DFT results

| compound | symmetry | theory | remark | result |
|---|---|---|---|---|
| CsLiO | P21/m | r2SCAN+rVV10 | - | conventional cell volume (6 atoms) 114.5 Å³ |
| 3C-Ag | - | PET-OMAD-S (machine-learned potential) | - | cell volume V 66.40 Å³; number of atoms in the cell 4 |
| Sr4Cr2C | I41/amd | SevenNet-l3i5 (machine-learned potential) | not the ground state | cell volume V (Z = 4) 925.1 Å³; volume per atom 33.04 Å³ |
| Ti3MoGa2 | Cmmm | r2SCAN | - | cell volume V 187.1 Å³; number of atoms in the cell 12; volume per atom 15.59 Å³ |
| ordered Sn0.25Si0.75C | P3m1 | GFN1-xTB (tight binding) | - | unit-cell volume (8 atoms) 94.01 Å³; volume per atom 11.75 Å³ |
| CoNiAs | P-62m | PBEsol | - | unit cell volume 105.2 Å³; number of formula units Z 3 |
| Ni2TiAl | Fm-3m | vdW-DF-cx | - | conventional cell volume (Z = 4) 199.2 Å³ |
| LiCaPb | P-6m2 | r2SCAN | - | cell volume V 231.9 Å³; number of atoms in the cell 9 |